{"compound": "trigonal ScAgSe2", "space_group": "P-3m1", "system": "carriers: holes", "method": "full matrix elements in PBEsol, on HSE06's bands", "mobility of holes computed using the full matrix elements [cm2/V·s]": 130}